Formula & Space group & Theory & Result \\
\hline
Al2Sc3N5 & C2/m & MACE-MPA-0 (machine-learned potential) & conventional cell volume 207.0 Å³; number of formula units Z 2; volume per atom 10.35 Å³ \\
TiZrSn2Sb2 & P4mm & r²SCAN & conventional cell volume (6 atoms) 137.8 Å³ \\
BaMg$_{2}$O$_{3}$ & Immm & rigid-ion Morse (force field) & conventional cell volume 160.0 Å³; number of atoms in the cell 12 \\
Ca(N$_{3}$)$_{2}$ (calcium azide) & Fddd & r²SCAN & conventional cell volume (Z = 8) 736.4 Å³ \\
Bi$_{2}$TaO$_{5}$Br & C2/m & r2SCANh & conventional cell volume 362.9 Å³; number of atoms in the cell 18 \\
TeF4 & C2/c & r2SCAN+rVV10 & conventional cell volume (Z = 4) 315.4 Å³ \\
Ag4TeSe & P4mm & optB88-vdW & conventional cell volume (6 atoms) 156.3 Å³ \\
osbornite (titanium nitride) & - & r²SCAN & conventional cell volume (8 atoms) 76.26 Å³ \\
Ta$_{3}$Rh & Cmcm & HSE & conventional cell volume (Z = 4) 267.1 Å³ \\
Sr2CuWO6 & I4/m & r²SCAN & conventional cell volume (Z = 2) 248.4 Å³ \\
CIPS (CIPS) & - & r2SCAN+rVV10 & conventional cell volume (Z = 4) 842.0 Å³ \\
CsZnMoF6 & Imma & GGA-PBE & conventional cell volume 633.2 Å³; number of atoms in the cell 36 \\
Eu$_{4}$MgIn$_{3}$ & R-3m & HSE & conventional cell volume (hexagonal axes) 783.6 Å³; number of atoms in the cell 24 \\
ScZrSnC & P-6m2 & r2SCAN+SOC & conventional cell volume (Z = 2) 145.0 Å³; volume per atom 18.12 Å³ \\
BaZrV$_{2}$O$_{8}$ & P-3m1 & PET-OMat-S (machine-learned potential) & conventional cell volume 209.5 Å³; number of atoms in the cell 12 \\
LaYO2Cl2 & Pmma & r²SCAN & conventional cell volume 219.8 Å³; number of atoms in the cell 12 \\